With r2SCAN+rVV10, we obtain for ThAsTe (I4/mmm) a majority-minus-minority spin polarisation of the current of 0.0 %. Calculations on La2GeCl2 (C2/m) with r2SCAN+rVV10 yield a majority-minus-minority spin polarisation of the current of 0.0 %, an rms group velocity of electrons at the Fermi energy of 3.23 10⁵ m/s, a min. plasma freq. over all directions of 0.80 eV, a ρλ product of 44.0 10⁻¹⁶ Ω m², a resistivity–mean free path product along the most favorable axis of 20.2 10⁻¹⁶ Ω m² and a ρλ along the worst axis of 134.4 10⁻¹⁶ Ω m². With r2SCAN, we obtain for La7Pt3 (P63mc) a majority-minus-minority spin polarisation of the current of 0.0 %, a min. plasma freq. over all directions of 1.59 eV, a maximum plasma frequency over all directions of 2.00 eV, a ρλ product of 34.8 10⁻¹⁶ Ω m², a resistivity–mean free path product along the most favorable axis of 26.5 10⁻¹⁶ Ω m² and a ρλ along the worst axis of 41.1 10⁻¹⁶ Ω m². With r2SCAN, we obtain for Zr3As (I-4) a majority-minus-minority spin polarisation of the current of 0.0 %, a min. plasma freq. over all directions of 1.35 eV, a maximum plasma frequency over all directions of 1.71 eV, a ρλ product of 45.0 10⁻¹⁶ Ω m², a resistivity–mean free path product along the most favorable axis of 34.0 10⁻¹⁶ Ω m² and a ρλ along the worst axis of 53.7 10⁻¹⁶ Ω m². With r2SCAN, we obtain for Nb2V3Ga (Cm) a majority-minus-minority spin polarisation of the current of 0.0 %, a min. plasma freq. over all directions of 1.66 eV, a maximum plasma frequency over all directions of 2.11 eV, a ρλ product of 24.5 10⁻¹⁶ Ω m², a resistivity–mean free path product along the most favorable axis of 19.9 10⁻¹⁶ Ω m² and a ρλ along the worst axis of 28.4 10⁻¹⁶ Ω m². Calculations on Ca3Zn2Ga2 (Immm) with r2SCAN+rVV10 yield a majority-minus-minority spin polarisation of the current of 0.0 %, an rms group velocity of electrons at the Fermi energy of 5.61 10⁵ m/s, a min. plasma freq. over all directions of 1.85 eV, a ρλ product of 18.0 10⁻¹⁶ Ω m², a resistivity–mean free path product along the most favorable axis of 10.7 10⁻¹⁶ Ω m² and a ρλ along the worst axis of 57.5 10⁻¹⁶ Ω m². With r2SCAN, we obtain for Ti2PTe2 (R-3m) a majority-minus-minority spin polarisation of the current of 0.0 %, a min. plasma freq. over all directions of 1.99 eV, a maximum plasma frequency over all directions of 3.80 eV, a ρλ product of 21.8 10⁻¹⁶ Ω m², a resistivity–mean free path product along the most favorable axis of 16.6 10⁻¹⁶ Ω m² and a ρλ along the worst axis of 58.1 10⁻¹⁶ Ω m². With r2SCAN+rVV10, we obtain for Ti2CSb2 (P-3m1) a majority-minus-minority spin polarisation of the current of 0.0 %, an rms group velocity of electrons at the Fermi energy of 6.67 10⁵ m/s, a min. plasma freq. over all directions of 1.12 eV, a ρλ product of 14.8 10⁻¹⁶ Ω m², a resistivity–mean free path product along the most favorable axis of 10.2 10⁻¹⁶ Ω m² and a ρλ along the worst axis of 166.8 10⁻¹⁶ Ω m². Calculations on LiZr5Te4 (I-4) with r2SCAN+rVV10 yield a majority-minus-minority spin polarisation of the current of 0.0 %, an rms group velocity of electrons at the Fermi energy of 3.68 10⁵ m/s, a min. plasma freq. over all directions of 2.06 eV, a ρλ product of 35.6 10⁻¹⁶ Ω m², a resistivity–mean free path product along the most favorable axis of 25.6 10⁻¹⁶ Ω m² and a ρλ along the worst axis of 44.3 10⁻¹⁶ Ω m². Calculations on MoBe12 (I4/mmm) with r2SCAN yield a majority-minus-minority spin polarisation of the current of 0.0 %, a min. plasma freq. over all directions of 3.50 eV, a maximum plasma frequency over all directions of 4.93 eV, a ρλ product of 23.0 10⁻¹⁶ Ω m², a ρλ product along the best axis of 16.3 10⁻¹⁶ Ω m² and a ρλ along the worst axis of 28.8 10⁻¹⁶ Ω m². With r2SCAN+rVV10, we obtain for LiLaGe2 (Pnma) a majority-minus-minority spin polarisation of the current of 0.0 %, an rms group velocity of electrons at the Fermi energy of 3.86 10⁵ m/s, a min. plasma freq. over all directions of 1.60 eV, a ρλ product of 47.8 10⁻¹⁶ Ω m², a resistivity–mean free path product along the most favorable axis of 31.3 10⁻¹⁶ Ω m² and a ρλ along the worst axis of 72.0 10⁻¹⁶ Ω m². Calculations on La2C2H (C2/c) with r2SCAN yield a majority-minus-minority spin polarisation of the current of 0.0 %, a min. plasma freq. over all directions of 1.50 eV, a maximum plasma frequency over all directions of 2.63 eV, a ρλ product of 34.9 10⁻¹⁶ Ω m², a resistivity–mean free path product along the most favorable axis of 27.1 10⁻¹⁶ Ω m² and a ρλ along the worst axis of 72.6 10⁻¹⁶ Ω m².